First-principles data

* BaNd2ZnO5 [I4/mcm]: DFT (r2SCAN) static εr 24 [expt.: static permittivity = 22.6 (ceramic, at 8.9 GHz)]
* BeBrCl [Pbam]: PBE+D3(BJ) static εr 4